Computed values

r²SCAN run on Ti5Mo4Zn in P4/mmm finished: plasma energy ħω_p = 5.29 eV, rms electron group velocity at EF = 3.50 ×10⁵ m/s, λ × ρ0 = 6.78 ×10⁻¹⁶ Ω m², lowest free-carrier plasma energy = 3.49 eV, largest principal value of ωp = 5.99 eV, resistivity–mean free path product along the best axis = 5.32 ×10⁻¹⁶ Ω m²
r²SCAN run on CaLa2Au6 in P6/mmm finished: plasma energy ħω_p = 4.53 eV, rms electron group velocity at EF = 5.41 ×10⁵ m/s, λ × ρ0 = 14.3 ×10⁻¹⁶ Ω m², lowest free-carrier plasma energy = 3.57 eV, largest principal value of ωp = 4.94 eV, resistivity–mean free path product along the best axis = 12.8 ×10⁻¹⁶ Ω m²
r²SCAN run on NiCu2 in Pnma finished: plasma energy ħω_p = 4.64 eV, rms electron group velocity at EF = 4.25 ×10⁵ m/s, λ × ρ0 = 10.9 ×10⁻¹⁶ Ω m², lowest free-carrier plasma energy = 4.20 eV, largest principal value of ωp = 5.10 eV, resistivity–mean free path product along the best axis = 9.17 ×10⁻¹⁶ Ω m²
r²SCAN run on Al4 Cu1 Rh5 in P4/mmm finished: plasma energy ħω_p = 4.01 eV, rms electron group velocity at EF = 5.33 ×10⁵ m/s, λ × ρ0 = 17.6 ×10⁻¹⁶ Ω m², lowest free-carrier plasma energy = 2.89 eV, largest principal value of ωp = 4.46 eV, resistivity–mean free path product along the best axis = 14.3 ×10⁻¹⁶ Ω m²